Simulation summary

Sc2Ti6TaN11 [P-1] by r2SCAN -> magnetic moment 0.00 μB per formula unit
PdNi [C2/m] by rSCAN -> magnetic moment 1.13 μB per formula unit
monoclinic IrBiO4 [No. 14] by r2SCAN (remark: the magnetic order is undecided) -> magnetic moment 0.00 μB per formula unit
cubic CuCo3O [No. 221] by PBEsol+SOC (remark: another spin order may be lower) -> magnetic moment 3.84 μB per formula unit
HfAu2 [P6222] by r2SCAN -> magnetic moment 0.00 μB per formula unit
trigonal Mn5Pb3S8 [No. 156] by HSE06 (remark: not the ground state) -> magnetic moment 25.00 μB per formula unit
NiGeTe [Pca21] by r2SCAN+rVV10 -> magnetic moment 0.00 μB per formula unit
orthorhombic sodium niobium oxide [No. 33] by r2SCAN -> magnetic moment 0.00 μB per formula unit
tetragonal CaSiB5 [No. 99] by r2SCAN -> magnetic moment 0.00 μB per formula unit
CsAg2I3 [Pnma] by PBE0 -> magnetic moment 0.00 μB per formula unit
orthorhombic Nb2Cu3N3S [No. 38] by r2SCAN+rVV10 -> magnetic moment 0.00 μB per formula unit
Rh6Pt3Sn [R-3m] by r2SCAN -> magnetic moment 0.61 μB per formula unit
tetragonal RhMn2Ti [No. 99] by r2SCAN -> magnetic moment 2.1 μB per formula unit
cubic Ga12CoU4 [No. 229] by r2SCAN -> magnetic moment 0.00 μB per formula unit
monoclinic Cu2CaO3 [No. 15] by r2SCAN -> magnetic moment 0.00 μB per formula unit
monoclinic FeNaP2S7 [No. 5] by PBE (remark: another spin order may be lower) -> magnetic moment 1.00 μB per formula unit
orthorhombic Sc2Sr2O5 [No. 55] by r2SCAN -> magnetic moment 0.00 μB per formula unit
trigonal CuNi2Co7 [No. 156] by r2SCAN (remark: another spin order may be lower) -> magnetic moment 13.85 μB per formula unit
tetragonal Ag2BaSe2 [No. 141] by r2SCAN -> magnetic moment 0.00 μB per formula unit
tetragonal Au8CuMg [No. 83] by r2SCAN -> magnetic moment 0.00 μB per formula unit
trigonal Sn2MgBaSe6 [No. 162] by r2SCAN -> magnetic moment 0.00 μB per formula unit
tetragonal BiLu2O4I [No. 129] by PBE -> magnetic moment 0.00 μB per formula unit
tetragonal MgBa2F6 [No. 139] by r2SCAN -> magnetic moment 0.00 μB per formula unit
monoclinic V2HfLi2O5 [No. 15] by r2SCAN -> magnetic moment 0.00 μB per formula unit
cubic SnH6S2Cl6 [No. 198] by r2SCAN+rVV10 -> magnetic moment 0.00 μB per formula unit
monoclinic lithium vanadium disulfide [No. 12] by PBE -> magnetic moment 0.00 μB per formula unit
triclinic RhSrF6 [No. 2] by r2SCAN -> magnetic moment 1.00 μB per formula unit
rhombohedral CsHf2O6H3 [No. 146] by r2SCAN -> magnetic moment 0.00 μB per formula unit
tetragonal Ni2PtCoFe6 [No. 99] by WC (remark: another spin order may be lower) -> magnetic moment 18.81 μB per formula unit
orthorhombic GeSiF8 [No. 38] by r2SCAN+D4 -> magnetic moment 0.00 μB per formula unit
orthorhombic OsSrO2N [No. 46] by r2SCAN -> magnetic moment 0.00 μB per formula unit
tetragonal CuNi3U2Si4 [No. 115] by r2SCAN -> magnetic moment 0.00 μB per formula unit